Computed values

CoIrTaZn (F-43m, no. 216) by r2SCAN -> energy above hull 0.0 meV/atom, cohesive energy 5.77 eV/atom, states at Fermi level 0.31 per eV per atom, unenhanced Sommerfeld coefficient 2.88 mJ/(mol K²), density 14.65 g/cm³, formation energy with spin-orbit coupling -0.449 eV/atom
Ni$_{2}$TiZn (Fm-3m, no. 225) by r2SCAN -> energy above hull 0.0 meV/atom, cohesive energy 4.28 eV/atom, states at Fermi level 0.66 per eV per atom, unenhanced Sommerfeld coefficient 6.28 mJ/(mol K²), density 7.80 g/cm³
AsPdYb (P-62m, no. 189) by r2SCAN -> energy above hull 0.0 meV/atom, cohesive energy 4.15 eV/atom, states at Fermi level 1.82 per eV per atom, unenhanced Sommerfeld coefficient 12.90 mJ/(mol K²), density 10.31 g/cm³, formation energy with spin-orbit coupling -1.177 eV/atom
NiV2S6 (C2/m) by r2SCAN+rVV10 -> energy above hull 97 meV/atom, cohesive energy 4.46 eV/atom, states at Fermi level 0.19 per eV per atom, unenhanced Sommerfeld coefficient 3.96 mJ/(mol K²), density 3.81 g/cm³
AgAlBaMg (R3m, no. 160) by r2SCAN -> energy above hull 71 meV/atom, cohesive energy 2.73 eV/atom, states at Fermi level 0.59 per eV per atom, unenhanced Sommerfeld coefficient 5.52 mJ/(mol K²), density 4.16 g/cm³
GaPtScY (Amm2, no. 38) by r2SCAN -> energy above hull 72 meV/atom, cohesive energy 5.14 eV/atom, states at Fermi level 0.69 per eV per atom, unenhanced Sommerfeld coefficient 6.52 mJ/(mol K²), density 7.91 g/cm³, formation energy with spin-orbit coupling -0.970 eV/atom
In$_{5}$ScZr$_{4}$ (P4/mmm, no. 123) by r2SCAN -> energy above hull 0.0 meV/atom, cohesive energy 4.34 eV/atom, states at Fermi level 0.58 per eV per atom, unenhanced Sommerfeld coefficient 13.6 mJ/(mol K²), density 7.42 g/cm³
InPt$_{6}$Rh$_{2}$ (P4$_{2}$/mnm, no. 136) by r2SCAN -> energy above hull 39 meV/atom, cohesive energy 5.43 eV/atom, states at Fermi level 1.03 per eV per atom, unenhanced Sommerfeld coefficient 21.78 mJ/(mol K²), density 17.95 g/cm³, formation energy with spin-orbit coupling -0.158 eV/atom
HfMn$_{4}$W (F-43m, no. 216) by r2SCAN -> energy above hull 116 meV/atom, cohesive energy 4.52 eV/atom, states at Fermi level 0.70 per eV per atom, unenhanced Sommerfeld coefficient 9.90 mJ/(mol K²), density 11 g/cm³, formation energy with spin-orbit coupling 0.022 eV/atom
HfMg$_{3}$Zr (P6$_{3}$mc, no. 186) by r2SCAN -> energy above hull 107 meV/atom, cohesive energy 3.34 eV/atom, states at Fermi level 0.66 per eV per atom, unenhanced Sommerfeld coefficient 7.75 mJ/(mol K²), density 5.14 g/cm³, formation energy with spin-orbit coupling 0.095 eV/atom
As$_{3}$GaLa$_{2}$Ni$_{4}$ (P-4m2, no. 115) by r2SCAN -> energy above hull 50 meV/atom, cohesive energy 4.67 eV/atom, states at Fermi level 0.49 per eV per atom, unenhanced Sommerfeld coefficient 11.6 mJ/(mol K²), density 7.92 g/cm³
Ag$_{2}$MgY (P6$_{3}$/mmc, no. 194) by r2SCAN -> energy above hull 8 meV/atom, cohesive energy 3.18 eV/atom, states at Fermi level 0.77 per eV per atom, unenhanced Sommerfeld coefficient 7.28 mJ/(mol K²), density 6.28 g/cm³
BaBiPt$_{2}$Sn (P2$_{1}$/m, no. 11) by r2SCAN+rVV10 -> energy above hull 0.0 meV/atom, cohesive energy 4.89 eV/atom, states at Fermi level 0.44 per eV per atom, unenhanced Sommerfeld coefficient 5.15 mJ/(mol K²), density 11.41 g/cm³, formation energy with spin-orbit coupling -0.743 eV/atom
Cu$_{2}$Ga$_{2}$HfZr (P-6m2, no. 187) by r2SCAN -> energy above hull 19 meV/atom, cohesive energy 4.73 eV/atom, states at Fermi level 0.22 per eV per atom, unenhanced Sommerfeld coefficient 3.18 mJ/(mol K²), density 9.13 g/cm³, formation energy with spin-orbit coupling -0.472 eV/atom
Co3Si (P63/mmc) by r2SCAN -> energy above hull 96 meV/atom, cohesive energy 4.86 eV/atom, states at Fermi level 0.57 per eV per atom, unenhanced Sommerfeld coefficient 5.36 mJ/(mol K²), density 8.03 g/cm³
HfMn3B2 (P6/mmm) by r2SCAN -> energy above hull 158 meV/atom, cohesive energy 5.12 eV/atom, states at Fermi level 0.44 per eV per atom, unenhanced Sommerfeld coefficient 6.24 mJ/(mol K²), density 9.02 g/cm³, formation energy with spin-orbit coupling -0.377 eV/atom
CuNb$_{5}$Rh$_{4}$ (P4/mmm, no. 123) by r2SCAN -> energy above hull 50 meV/atom, cohesive energy 6.11 eV/atom, states at Fermi level 0.85 per eV per atom, unenhanced Sommerfeld coefficient 20.1 mJ/(mol K²), density 10.07 g/cm³
Pb$_{5}$Sc$_{6}$ (Ibam, no. 72) by r2SCAN -> energy above hull 0.0 meV/atom, cohesive energy 4.04 eV/atom, states at Fermi level 0.62 per eV per atom, unenhanced Sommerfeld coefficient 16.1 mJ/(mol K²), density 8.03 g/cm³, formation energy with spin-orbit coupling -0.590 eV/atom
AuFe$_{4}$Hf (F-43m, no. 216) by r2SCAN -> energy above hull 65 meV/atom, cohesive energy 4.89 eV/atom, states at Fermi level 0.37 per eV per atom, unenhanced Sommerfeld coefficient 5.28 mJ/(mol K²), density 11.88 g/cm³, formation energy with spin-orbit coupling -0.164 eV/atom
AsCl$_{12}$Rb$_{4}$Rh (P4/mmm, no. 123) by r2SCAN+rVV10 -> energy above hull 0.0 meV/atom, cohesive energy 3.09 eV/atom, states at Fermi level 0.27 per eV per atom, unenhanced Sommerfeld coefficient 11.7 mJ/(mol K²), density 3.35 g/cm³
SSc$_{2}$Sn (R-3m, no. 166) by r2SCAN -> energy above hull 81 meV/atom, cohesive energy 4.92 eV/atom, states at Fermi level 0.60 per eV per atom, unenhanced Sommerfeld coefficient 5.68 mJ/(mol K²), density 4.81 g/cm³, formation energy with spin-orbit coupling -1.352 eV/atom
Al$_{4}$CoPt$_{2}$ (R-3m, no. 166) by r2SCAN -> energy above hull 1 meV/atom, cohesive energy 5.28 eV/atom, states at Fermi level 0.18 per eV per atom, unenhanced Sommerfeld coefficient 2.94 mJ/(mol K²), density 9.02 g/cm³, formation energy with spin-orbit coupling -0.920 eV/atom
K3CeZr2Se6 (C2/m) by r2SCAN+rVV10 -> energy above hull 42 meV/atom, cohesive energy 4.64 eV/atom, states at Fermi level 0.32 per eV per atom, unenhanced Sommerfeld coefficient 9.0 mJ/(mol K²), density 4.66 g/cm³
Ir$_{6}$Sc$_{5}$Sn (Immm, no. 71) by r2SCAN -> energy above hull 33 meV/atom, cohesive energy 6.49 eV/atom, states at Fermi level 0.32 per eV per atom, unenhanced Sommerfeld coefficient 9.1 mJ/(mol K²), density 12.47 g/cm³, formation energy with spin-orbit coupling -0.948 eV/atom